crystal, space group, case, functional, remark, result
6H-SiC(000-1)–Mg2La interface, -, -, r2SCAN, -, interface energy 1.27 J/m²
Cu6FeTiSe8, P-42m, -, r²SCAN + spin-orbit coupling, -, "orbital moments (spins along c, Ti) -0.002 μB; orbital moments (spins along a, Ti) -0.005 μB"
Bi2OSe2, "P4/nmm, no. 129", -, r²SCAN+rVV10, -, isochoric specific heat at 298 K 0.199 J/(g K)
PbGaBrCl4, C2/m, -, r²SCAN+rVV10, -, hole mass (at 2° from c) 1.3 m_e; hole mass (along b) 1.6 m_e; hole mass (at 2° from the normal to the bc plane) 10 m_e
Pt5ScB, "P4/mmm, no. 123", -, r2SCAN, -, plasma frequency 5.25 eV; rms Fermi velocity 5.85 ×10⁵ m/s; resistivity times mean free path 11.5 ×10⁻¹⁶ Ω m²; lowest plasma frequency 5.09 eV; highest plasma frequency 5.33 eV; resistivity times mean free path along best axis 10.9 ×10⁻¹⁶ Ω m²
K2RbCsOI2, "I4mm, no. 107", -, LDA, -, volume 35.2 Å³/atom
NbRuMo4, Cmm2, -, PBEsol+SOC, -, calculated band gap 0.00 eV
sinoite (Si2N2O), -, oxygen–silicon divacancy, r2SCAN, v_O–v_Si(-3) may not be converged; v_Si(-3) may not be converged; v_Si can rearrange into a lower defect, binding energy (positive if they attract) (v_O(0) + v_Si(-3) → v_O–v_Si(-3)) 2.44 eV
Al4Pd3NiY2, "P-4m2, no. 115", -, r2SCAN, -, colour CIELAB (L*) 82; colour CIELAB (a*) -1; colour CIELAB (b*) 14; colour CIELAB (C*) 14
ZnMg2O3, "P-3m1, no. 164", "chlorine at the oxygen position, 2d (1/3, 2/3, z) with z = 0.83", HSE06, -, transition level above valence band (+1/0) 4.94 eV; transition level below conduction band (+1/0) 0.03 eV
amorphous Si47Al30La23 oxide, -, -, a learned potential, -, density 3.438 g/cm³; number density 69.894 atoms/nm³; mean coordination of the cations 4.760
La2O2S(0001) with a Pt2Te3(0001) overlayer, -, -, r²SCAN+rVV10 with HSE06 band edges, this method failed a lab check: a barrier's change between two metals on one substrate, electron barrier 2.76 eV; hole barrier 1.32 eV
AgF3, "Pnma, no. 62", -, r2SCAN, -, mean on site force constant (Ag) 373 N/m; mean on site force constant (F) 94 N/m
C20H32CdN4O6S2, "P-1, no. 2", -, r²SCAN+rVV10, -, elastic constant (C11) 35.2 GPa; elastic constant (C12) 12.1 GPa; elastic constant (C13) 9.2 GPa; elastic constant (C22) 21.9 GPa; elastic constant (C23) 15.6 GPa; elastic constant (C33) 27.0 GPa
GaAg3I4, "P21/m, no. 11", -, r²SCAN+rVV10, -, calculated band gap 1.59 eV
Zn2NF, "I-42d, no. 122", -, r2SCAN, -, electron effective mass 0.23 m_e
Mg2B, "R-3m, no. 166", -, r2SCAN, "metallic, and in good metals electrons carry most of the heat", electronic thermal conductivity by Wiedemann Franz at 300 K 110 W/(m K); bulk over shear modulus 1.48; longitudinal sound speed 7.92 km/s; transverse sound speed 4.72 km/s; mean sound speed 5.23 km/s; Debye temperature 620 K; minimum lattice thermal conductivity 1.5 W/(m K)
Sr4Se3S, P4/mmm, N on S's site, r²SCAN+rVV10 with HSE06 band edges, -, transition level above valence band (0/-1) 1.50 eV; transition level below conduction band (0/-1) 1.60 eV
Cu6Ge(10-11) surface, "R-3m, no. 166", "Cu-terminated, with Cu, Cu and Ge beneath", r2SCAN, -, tensile surface stress averaged over directions 0.8 N/m
AlBiBaSe4, "P21/m, no. 11", -, r²SCAN shifted to the HSE06 gap + spin-orbit coupling, -, refractive index at 589 nm (along b) 3.19; refractive index at 589 nm (along c) 3.75; refractive index at 589 nm (perpendicular to the bc plane) 3.86
ZrSeS, R-3m, 2 + 2 superlattice, LDA, -, volume 22.7 Å³/atom
Pb4MgSe5, "C2/m, no. 12", -, HSEsol, -, calculated smallest direct gap 1.239 eV; hole mass (harmonic mean over directions) 0.178 m_e
IrSi on AlN(0001), -, -, r²SCAN with HSE06 band edges, this method failed its lab check, electron barrier 3.35 eV; hole barrier 2.25 eV
Pt(001) on BaO-ended BaSnO3(001) (cubic perovskite structure), -, -, r²SCAN+rVV10, this method failed a lab check: a work of adhesion's change between two substrates, work of separation 1.05 J/m²; work of adhesion (at most twice the metal's surface energy) 1.05 J/m²; contact angle 125 degrees